Q: What does r²SCAN+rVV10 give for PO2F (P212121)?
A: The shear modulus is 18.9 GPa, the Young's modulus is 45.6 GPa, the Poisson ratio is 0.21, the density is 2.80 g/cm³, the hydrostatic bulk modulus is 20.8 GPa and the universal anisotropy index is 1.2.

Q: What does r²SCAN give for Nb2CrMn3 (R-3m, rhombohedral)?
A: The mean Bader charge (Nb) is 0.74 e, the mean Bader charge (Cr) is -0.15 e and the mean Bader charge (Mn) is -0.44 e.

Task: estimate the r²SCAN+rVV10 result for NaTeBr4 (Cccm, orthorhombic).
Answer: reflectance (450 nm) 30 %, reflectance (550 nm) 32 %, reflectance (633 nm) 47 % and reflectance (650 nm) 50 %

Q: What does HSE06 give for interstitial Ge in In2GeSe (I-42d) (remark: further charges may be stable)?
A: The transition level above valence band (+2/+1) is 0.48 eV, the transition level below conduction band (+2/+1) is 0.01 eV, the transition level above valence band (+1/0) is 0.49 eV and the transition level below conduction band (+1/0) is 0.00 eV.

Task: estimate the PBEsol result for orthorhombic MnCoGe.
Answer: volume 12.4 Å³ per atom

Task: estimate the r²SCAN result for Sc3IrAg2 (Cmmm, orthorhombic).
Answer: colour CIELAB (L*) 70, colour CIELAB (a*) 6, colour CIELAB (b*) 13 and colour CIELAB (C*) 15

Q: What does r²SCAN give for the (20-1) surface of YVOSe2 (C2/m) (ending in half a plane of V over Se)?
A: The surface energy is 0.61 J/m².

Q: What does r²SCAN give for CaPdO(AsO4) (P-1, triclinic)?
A: The field gradient Vzz (Ca) is -1.94 ×10²¹ V/m², the field gradient's asymmetry (Ca) is 0.76, the quadrupole coupling size (Ca) is 1.91 MHz, the highest NQR line (Ca) is 0.385 MHz, the field gradient Vzz (As) is -5.52 ×10²¹ V/m² and the field gradient's asymmetry (As) is 0.60.

Task: estimate the r²SCAN result for CsK2CuO2 (I4/mmm, tetragonal).
Answer: mean Bader charge (Cs) 0.77 e, mean Bader charge (K) 0.79 e, mean Bader charge (Cu) 0.30 e and mean Bader charge (O) -1.32 e

Task: estimate the r²SCAN+rVV10 result for HfSe5 (Cmcm).
Answer: absorption of a small sphere in water (400 to 700 nm) 18 μm²/μm³ and absorption of a small sphere in water (700 to 1350 nm) 3.3 μm²/μm³

Q: What does r²SCAN give for Co3Ni2Rh2 (C2/m, monoclinic)?
A: The magnetisation is 1.32 T and the spin polarisation at Fermi level is -72 %.

Task: estimate the r²SCAN result for TaRh6Zn5 (Cmmm, orthorhombic).
Answer: absorption of a small sphere in water (400 to 700 nm) 12 μm²/μm³ and absorption of a small sphere in water (700 to 1350 nm) 5.8 μm²/μm³